Calculated properties

## MoGdB4 (space group Pbam)
harmonic phonons (r2SCAN, with PBEsol+U's Born charges) results
zero-point energy (ZPE) calculated with r2SCAN: 86.5 meV/atom
r²SCAN maximum phonon frequency ω_max: 860 1/cm
lowest cell-doubling phonon frequency (r2SCAN, negative if imaginary): 70 1/cm
ω_upper/ω_lower of the lowest phonon gap (r2SCAN, 1 if none): 1.24
volumetric heat capacity at 298 K in the harmonic approximation (r2SCAN): 2.539 MJ/(m³·K)